DFT results

## θ-Al2O3 [C2/m], F on O's site next to Ga on Al's site
HSE06 results
metastable charge-state transition level (+1/0) referenced to the VBM: 5.42 eV
metastable charge-state transition level (+1/0) under the CBM: 1.15 eV
metastable charge-state transition level (0/−1) referenced to the VBM: 4.96 eV
metastable charge-state transition level (0/−1) under the CBM: 1.61 eV

## cubic Y2O3 [Ia-3], Si on Y's site next to a vacancy of Y
r²SCAN results
remark: the host may rearrange around Si_Y–v_Y(-4); Si_Y–v_Y(-4) may not be converged
metastable charge-state transition level (−3/−4) referenced to the VBM: 4.34 eV

## HfZrO$_4$ [Pc], lanthanum-gallium pair (LaHf–GaHf), ordered alloy structure
HSE06 results
remark: the host may rearrange around Ga_Hf–La_Hf(0)
metastable charge-state transition level (0/−1) referenced to the VBM: 1.89 eV
metastable charge-state transition level (0/−1) under the CBM: 3.69 eV

## monoclinic ZrO2 [P21/c], N on O's site next to Ti on Zr's site
r²SCAN results
remark: N_O–Ti_Zr(+7) may not be converged
metastable charge-state transition level (+7/+6) referenced to the VBM: -0.24 eV